Calculated properties

| Formula | Symmetry | Method | Remark | Result |
|---|---|---|---|---|
| Ti2NiB2 | Cmmm | DFT-r2SCAN | - | E_hull 24 meV/atom; cohesion energy 6.09 eV/atom; density of states at the Fermi level 0.55 per eV per atom; unrenormalised electronic heat capacity coefficient 6.45 mJ/(mol K²); D_calc 5.59 g/cm3 |
| In35.3Sn3.9O60.8 glass | - | r²SCAN+rVV10 | a learned potential made the glass | phonon entropy at 300 K 2.68 k_B per atom; ZPVE 60.6 meV/atom |
| ordered ZnSn0.5Ge0.5N2 | Pmn21, no. 31 | DFT-r2SCAN | - | Cv (T = 50 K) 11.2 J/(mol K); Cv (T = 100 K) 30.8 J/(mol K); Cv (T = 200 K) 56.8 J/(mol K); Cv (T = 298 K) 73.2 J/(mol K); Cv (T = 600 K) 91.2 J/(mol K); Cv (T = 1000 K) 96.4 J/(mol K) |
| Y2PdAg | P4/mmm | PBEsol+DMFT | - | γ_el 7.792 mJ/(mol K²) |